The (101) surface plane of MgBeSe$_2$ (I$\bar{4}$2d) (a half-occupied layer of Se termination above Mg, from the bulk band edges) was studied in HSE06, where its surface ionization potential equals 6.54 eV. The (001) surface plane of CsZr$_4$O$_4$(AsO$_4$)$_3$ (P$\bar{4}$2m) was studied in r2SCAN, where its surface ionization potential equals 5.33 eV. Within HSE06, the (010) surface plane of ivsite (Na$_3$(HSO$_4$)(SO$_4$)) (a half-occupied layer of Na termination above O, from the bulk band edges) is found to have a surface ionization potential of 6.19 eV. The (100) surface plane of C$_{14}$H$_9$CuNO$_5$ (P2$_1$) (H (out of C$_3$H$_3$) termination above H (out of CH), 2 C (out of C$_3$H$_2$), H, CH$_2$ (out of C$_3$H$_2$), N, C, C (out of CH), C$_3$H$_2$ (out of C$_3$H$_3$) and C, from the bulk band edges) was studied in r2SCAN+rVV10, where its surface ionization potential equals 4.38 eV.